Computed values

Within a calculation of effective masses (r²SCAN on HSE06+D3's structure, without spin-orbit coupling), InTeI (#29) is found to have an effective hole mass m_h* along the direction of smallest mass of 1.47 m_e, an effective hole mass m_h* along the direction of largest mass of 2.22 m_e, a separation ΔE between the top valence band and the next lower band at the hole band edge of 0.01 eV, a minimum interband spacing to the next-higher band over near-edge electron states of 0.00 eV and a smallest energy separation to the next band among states near the valence band maximum of 0.00 eV.
Cu2ZnO2 (#21) was studied in a calculation of effective masses (r²SCAN on HSE06's structure, without spin-orbit coupling), where its effective hole mass m_h* along the direction of smallest mass equals 0.283 m_e, its effective hole mass m_h* along the direction of largest mass equals 1.918 m_e and its separation ΔE between the top valence band and the next lower band at the hole band edge equals 1.17 eV.
Within a calculation of effective masses (r²SCAN on HSE06's structure, without spin-orbit coupling), ZnGeAsP (#26) is found to have an effective hole mass m_h* along the direction of smallest mass of 0.16 m_e, an effective hole mass m_h* along the direction of largest mass of 0.96 m_e, a separation ΔE between the top valence band and the next lower band at the hole band edge of 0.22 eV, a minimum interband spacing to the next-higher band over near-edge electron states of 0.06 eV, a smallest energy separation to the next band among states near the valence band maximum of 0.15 eV and a direction-averaged effective mass of electrons or holes, whichever is heavier (r2SCAN) of 0.35 m_e.
ThOSe (#129) was studied in a calculation of effective masses (r²SCAN on HSE06's structure, without spin-orbit coupling), where its effective hole mass m_h* along the direction of smallest mass equals 0.40 m_e, its effective hole mass m_h* along the direction of largest mass equals 0.86 m_e, its separation ΔE between the top valence band and the next lower band at the hole band edge equals 0.00 eV, its minimum interband spacing to the next-higher band over near-edge electron states equals 0.96 eV, its smallest energy separation to the next band among states near the valence band maximum equals 0.00 eV and its direction-averaged effective mass of electrons or holes, whichever is heavier (r2SCAN) equals 0.50 m_e.
Within DFT (r2SCAN), RbCaI3 (#62) is found to have an effective hole mass m_h* along the direction of smallest mass of 4.07 m_e, an effective hole mass m_h* along the direction of largest mass of 5.68 m_e, a hole DOS mass of 6.39 m_e, a separation ΔE between the top valence band and the next lower band at the hole band edge of 0.01 eV, a smallest energy separation to the next band among states near the valence band maximum of 0.00 eV and an absolute VBM offset between spin channels of 0.00 eV.
Sn2TeI2 (#166) was studied in a calculation of effective masses (r²SCAN on HSE06+D3's structure, without spin-orbit coupling), where its effective hole mass m_h* along the direction of smallest mass equals 0.19 m_e, its effective hole mass m_h* along the direction of largest mass equals 0.56 m_e, its hole DOS mass equals 0.26 m_e, its separation ΔE between the top valence band and the next lower band at the hole band edge equals 1.85 eV and its smallest energy separation to the next band among states near the valence band maximum equals 1.52 eV.